DFT results

tetragonal Np3LiK4O12 (#139) / r²SCAN+U / mean Bader effective charge Q_B of K: 0.87 e / mean Bader effective charge Q_B of Li: 0.94 e / mean Bader effective charge Q_B of Np: 2.86 e / mean Bader effective charge Q_B of O: -1.08 e
hexagonal GaPdU (#189) / r2SCAN meta-GGA / mean Bader effective charge Q_B of U: 1.40 e / mean Bader effective charge Q_B of Pd: -1.23 e / mean Bader effective charge Q_B of Ga: -0.17 e
monoclinic OsTl2I2Br4 (#12) / r²SCAN+rVV10 / mean Bader effective charge Q_B of Tl: 0.68 e / mean Bader effective charge Q_B of Os: 0.96 e / mean Bader effective charge Q_B of I: -0.30 e / mean Bader effective charge Q_B of Br: -0.43 e
tetragonal BiInAg14 (#123) / r2SCAN meta-GGA / mean Bader effective charge Q_B of Ag: -0.04 e / mean Bader effective charge Q_B of In: 0.41 e / mean Bader effective charge Q_B of Bi: 0.19 e
orthorhombic HgAgSI (#51) / r²SCAN+rVV10 / mean Bader effective charge Q_B of Ag: 0.41 e / mean Bader effective charge Q_B of Hg: 0.55 e / mean Bader effective charge Q_B of S: -0.52 e / mean Bader effective charge Q_B of I: -0.43 e
orthorhombic CaBa3S4 (#65) / r²SCAN+rVV10 / mean Bader effective charge Q_B of Ba: 1.45 e / mean Bader effective charge Q_B of Ca: 1.56 e / mean Bader effective charge Q_B of S: -1.48 e
BaZnAs2 (I4/mmm) / r²SCAN+rVV10 / mean Bader effective charge Q_B of Ba: 1.30 e / mean Bader effective charge Q_B of Zn: 0.51 e / mean Bader effective charge Q_B of As: -0.90 e
hexagonal In3RhMg3Ge2 (#189) / r2SCAN meta-GGA / mean Bader effective charge Q_B of Mg: 1.57 e / mean Bader effective charge Q_B of Rh: -1.74 e / mean Bader effective charge Q_B of In: 0.07 e / mean Bader effective charge Q_B of Ge: -1.60 e
FrRbTiSe3 (C2/m) / r²SCAN+rVV10 / mean Bader effective charge Q_B of Fr: 0.81 e / mean Bader effective charge Q_B of Rb: 0.82 e / mean Bader effective charge Q_B of Ti: 1.67 e / mean Bader effective charge Q_B of Se: -1.10 e
monoclinic La6AsP3Se2 (#12) / r²SCAN+rVV10 / mean Bader effective charge Q_B of La: 1.66 e / mean Bader effective charge Q_B of As: -1.72 e / mean Bader effective charge Q_B of P: -1.81 e / mean Bader effective charge Q_B of Se: -1.40 e
orthorhombic InAu5Sr12 (#71) / r2SCAN meta-GGA / mean Bader effective charge Q_B of Sr: 1.01 e / mean Bader effective charge Q_B of Au: -1.89 e / mean Bader effective charge Q_B of In: -2.75 e
C14H9O10S2Yb (P-1) / r²SCAN+rVV10 / mean Bader effective charge Q_B of Yb: 2.30 e / mean Bader effective charge Q_B of H: 0.29 e / mean Bader effective charge Q_B of C: 0.11 e / mean Bader effective charge Q_B of O: -1.34 e / mean Bader effective charge Q_B of S: 3.42 e
monoclinic AuRbGeSe3 (#12) / r²SCAN+rVV10 / mean Bader effective charge Q_B of Rb: 0.84 e / mean Bader effective charge Q_B of Au: -0.09 e / mean Bader effective charge Q_B of Ge: 1.02 e / mean Bader effective charge Q_B of Se: -0.59 e
rhombohedral NaIF6 (#148) / r2SCAN meta-GGA / mean Bader effective charge Q_B of Na: 0.92 e / mean Bader effective charge Q_B of I: 3.13 e / mean Bader effective charge Q_B of F: -0.68 e
tetragonal CuBa2O4 (#139) / r2SCAN meta-GGA / mean Bader effective charge Q_B of Ba: 1.55 e / mean Bader effective charge Q_B of Cu: 1.39 e / mean Bader effective charge Q_B of O: -1.12 e
tetragonal IrYAs (#109) / r2SCAN meta-GGA / mean Bader effective charge Q_B of Y: 1.84 e / mean Bader effective charge Q_B of Ir: -1.23 e / mean Bader effective charge Q_B of As: -0.61 e
tetragonal InAu12Pd3 (#123) / r2SCAN meta-GGA / mean Bader effective charge Q_B of Pd: 0.08 e / mean Bader effective charge Q_B of Au: -0.10 e / mean Bader effective charge Q_B of In: 0.96 e
monoclinic SnRh4As3 (#6) / r2SCAN meta-GGA / mean Bader effective charge Q_B of Rh: -0.23 e / mean Bader effective charge Q_B of Sn: 0.75 e / mean Bader effective charge Q_B of As: 0.06 e
triclinic VTi2Na3O6 (#2) / r²SCAN+U / mean Bader effective charge Q_B of Na: 0.86 e / mean Bader effective charge Q_B of Ti: 2.14 e / mean Bader effective charge Q_B of V: 1.55 e / mean Bader effective charge Q_B of O: -1.40 e
monoclinic NdKGeS4 (#4) / r²SCAN+rVV10 / mean Bader effective charge Q_B of K: 0.85 e / mean Bader effective charge Q_B of Nd: 1.99 e / mean Bader effective charge Q_B of Ge: 1.40 e / mean Bader effective charge Q_B of S: -1.06 e
monoclinic Rh2Ni5Cr5 (#12) / r2SCAN meta-GGA / mean Bader effective charge Q_B of Cr: 0.68 e / mean Bader effective charge Q_B of Ni: -0.42 e / mean Bader effective charge Q_B of Rh: -0.65 e
Pd(PO4)(OH) (P-1) / r2SCAN meta-GGA / mean Bader effective charge Q_B of Pd: 1.65 e / mean Bader effective charge Q_B of H: 0.64 e / mean Bader effective charge Q_B of P: 3.86 e / mean Bader effective charge Q_B of O: -1.23 e
hexagonal GaCoHf (#189) / r2SCAN meta-GGA / mean Bader effective charge Q_B of Hf: 1.52 e / mean Bader effective charge Q_B of Co: -1.14 e / mean Bader effective charge Q_B of Ga: -0.38 e
rhombohedral Pt3Sc4 (#148) / r2SCAN meta-GGA / mean Bader effective charge Q_B of Sc: 1.59 e / mean Bader effective charge Q_B of Pt: -2.12 e
hexagonal AuSc6Sb2 (#189) / r2SCAN meta-GGA / mean Bader effective charge Q_B of Sc: 1.32 e / mean Bader effective charge Q_B of Au: -3.33 e / mean Bader effective charge Q_B of Sb: -2.31 e
tetragonal CoHfBN (#129) / r2SCAN meta-GGA / mean Bader effective charge Q_B of Hf: 2.14 e / mean Bader effective charge Q_B of Co: -0.28 e / mean Bader effective charge Q_B of B: 0.20 e / mean Bader effective charge Q_B of N: -2.06 e
monoclinic Al13La4 (#12) / r2SCAN meta-GGA / mean Bader effective charge Q_B of La: 1.25 e / mean Bader effective charge Q_B of Al: -0.34 e
orthorhombic Pd14NiSb (#38) / r2SCAN meta-GGA / mean Bader effective charge Q_B of Ni: 0.36 e / mean Bader effective charge Q_B of Pd: -0.08 e / mean Bader effective charge Q_B of Sb: 0.72 e
Pd6CuSn2 (P42/mnm) / r2SCAN meta-GGA / mean Bader effective charge Q_B of Pd: -0.32 e / mean Bader effective charge Q_B of Cu: 0.24 e / mean Bader effective charge Q_B of Sn: 0.83 e
ZrCoRu2B (P4/mmm) / r2SCAN meta-GGA / mean Bader effective charge Q_B of Zr: 1.74 e / mean Bader effective charge Q_B of Co: -0.11 e / mean Bader effective charge Q_B of Ru: -0.63 e / mean Bader effective charge Q_B of B: -0.38 e
orthorhombic PtLa3 (#62) / r2SCAN meta-GGA / mean Bader effective charge Q_B of La: 0.71 e / mean Bader effective charge Q_B of Pt: -2.14 e
orthorhombic AgSr2GeSi2 (#69) / r2SCAN meta-GGA / mean Bader effective charge Q_B of Sr: 1.40 e / mean Bader effective charge Q_B of Ag: -0.66 e / mean Bader effective charge Q_B of Ge: -0.95 e / mean Bader effective charge Q_B of Si: -0.59 e